- Ga3Al3AsP5 (Cm): GFN1-xTB (tight binding) unit cell volume 528.0 Å³, number of atoms in the cell 24
- ordered Co3NiSi0.5Ge1.5 (P3m1): PBEsol unit cell volume (12 atoms) 131.8 Å³, volume per atom 10.98 Å³
- ScBi3Se6 (R3m): r²SCAN+D3(BJ) unit cell volume (hexagonal axes, 30 atoms) 833.8 Å³
- UCoSn5 (P4/mmm): PET-OMat-S (machine-learned potential) unit cell volume (Z = 1) 160.5 Å³, volume per atom 22.93 Å³
- tetrataenite (NiFe): PBE unit cell volume 22.74 Å³, number of formula units Z 1, volume per atom 11.37 Å³
- SnSiGe4C6 (Cm): PET-OMAD-S (machine-learned potential) unit cell volume (24 atoms) 294.7 Å³
- ordered Nb2MoSi1.5Ge0.5 (Amm2): r²SCAN unit cell volume (20 atoms) 310.9 Å³, volume per atom 15.54 Å³
- barium dioxide (BaO2) (Pnma): PBE unit cell volume (12 atoms) 217.2 Å³
- potassium hexafluoroyttrate (K3YF6) (P21/c): r²SCANh unit cell volume 368.6 Å³, number of formula units Z 2
- strontium hafnium vanadium oxide (Sr23Hf4VO32) (Cmmm): r²SCAN0 unit cell volume 2026 Å³, number of atoms in the cell 120
- NiPtAl2 intermetallic (Fm-3m): rSCAN unit cell volume (Z = 4) 210.6 Å³
- calcium indium niobium oxide (Ca2InNbO6) (P21/c): r²SCAN+rVV10 unit cell volume (Z = 2) 247.6 Å³
- Eu4B2O9 (P-1): r²SCAN unit cell volume 200.1 Å³, number of atoms in the cell 15
- YZn2GaAl intermetallic (Imm2): r²SCAN unit cell volume 180.0 Å³, number of formula units Z 2, volume per atom 18.00 Å³
- KSrNbTcO6 (F-43m): r²SCAN+rVV10 unit cell volume (Z = 4) 499.6 Å³, volume per atom 12.49 Å³
- ordered NaCaAs0.5P0.5 (P-4m2): PET-OMat-S (machine-learned potential) unit cell volume (6 atoms) 162.2 Å³